Calculations on Zn<sub>2</sub>SnGeN<sub>4</sub> (Pmn2<sub>1</sub>) with DFT-r2SCAN yield a dE_g/dP of 26.3 meV/GPa, a computed band-gap deformation potential dE_g/d ln V of -4.44 eV, a computed a<sub>V</sub> (lowest direct gap) of -4.44 eV and a bulk modulus of 169 GPa.